Simulation summary

We ran r2SCAN+rVV10 on monoclinic C10H9Br4N3Pt (P21/m) and found that its ⟨V_Bader⟩(Pt) is 14.9 Å³, its ⟨V_Bader⟩(C) is 9.9 Å³, its ⟨V_Bader⟩(N) is 12.1 Å³, its ⟨V_Bader⟩(H) is 5.6 Å³ and its ⟨V_Bader⟩(Br) is 35.2 Å³.
We ran DFT (r2SCAN) on orthorhombic Zn5Ni2Ca (Immm) and found that its first-neighbor distance r(Ni–Zn) is 2.33 Å and its first-neighbor distance r(Ca–Ni) is 3.03 Å.